DFT results

Crystal, Space group, Functional, Result
I41md NbP(103) on R-3m CdCl2(0001), -, r2SCAN+rVV10, shortest distance across 3.46 Å; interface dipole 0.28 eV
PrSi₂, "I4₁/amd, tetragonal", r2SCAN, interband ε2 (3 eV) 12; interband ε2 (5 eV) 10